Simulation summary

Calculations on NiAs-type VS with PBEsol+DMFT yield a Sommerfeld coefficient of 6.720 mJ/(mol K²).
With PBEsol+DMFT, we obtain for CoAsTe [Pmn21] (on the lattice of IrAsTe) a Sommerfeld coefficient of 2.064 mJ/(mol K²).
With PBEsol+DMFT, we obtain for tetragonal PdTa₄ [I4/m, no. 87] a Sommerfeld coefficient of 11.255 mJ/(mol K²).
Calculations on orthorhombic CuMn₃ [Pmmn, no. 59] (uniaxially strained by -0.75% along [001]) with PBEsol+DMFT yield a Sommerfeld coefficient of 24.964 mJ/(mol K²).
Calculations on tetragonal ordered CoNiAs₀.₂₅P₀.₇₅ [I4mm, no. 107] (under 10 GPa pressure) with PBEsol+DMFT yield a Sommerfeld coefficient of 2.199 mJ/(mol K²).
Calculations on C15 Laves phase V₂Ta with PBEsol+DMFT yield a Sommerfeld coefficient of 17.508 mJ/(mol K²).
With PBEsol+DMFT, we obtain for A15 V3Ir [Pm-3n] (+4.5% shear strain between [110] and [001]) a Sommerfeld coefficient of 8.600 mJ/(mol K²).
Calculations on Cr8Co [I4/mmm] (+1.5% biaxial strain in the (001) plane) with PBEsol+DMFT yield a Sommerfeld coefficient of 60.192 mJ/(mol K²).
With PBEsol+DMFT, we obtain for rhombohedral CuCo(112̄0) surface [R3̄m, no. 166] (5.0 Å thick layer) a Sommerfeld coefficient of 39.52 mJ/(mol K²).
Calculations on TaCo3 [I4/mmm] with PBEsol+DMFT yield a Sommerfeld coefficient of 27.848 mJ/(mol K²).
Calculations on orthorhombic CoFe₃Mn [Imm2, no. 44] with PBEsol+DMFT yield a Sommerfeld coefficient of 38.195 mJ/(mol K²).
With PBEsol+DMFT, we obtain for the (100) surface of LaCo2SiP [I4mm] (3.9 Å film) a Sommerfeld coefficient of 9.895 mJ/(mol K²).